Sr<sub>5</sub>Sb<sub>2</sub>OS (space group P4/mmm)
functional: r2SCAN+rVV10
shear modulus: 31.1 GPa
Young's modulus: 76.2 GPa
Poisson ratio: 0.23
density: 4.44 g/cm³
hydrostatic bulk modulus: 46.4 GPa
universal anisotropy index: 0.10